formula & symmetry & functional & remark & result \\
\hline
tetragonal Hf4PdAu & P4/mmm & r2SCAN & - & permittivity at 633 nm (ε1) 3.4; permittivity at 633 nm (ε2) 24 \\
orthorhombic HgSiS & Pmn2_1 & PET-OMAD-S (machine-learned potential) & without LO-TO splitting & highest zone-center phonon frequency 357 cm-1 \\
TiNb2Co & Imm2 & PBEsol+DMFT & - & largest lasting moment of a d shell in the paramagnet 0.523 μB; largest instantaneous moment of a d shell 1.773 μB; mass enhancement of the quasiparticles 1.482 \\
triclinic GeSiN2S & P-1 & r²SCAN+rVV10 & - & density 3.55 g/cm³; energy above competing phases 60 meV/atom; cohesive energy 5.05 eV/atom \\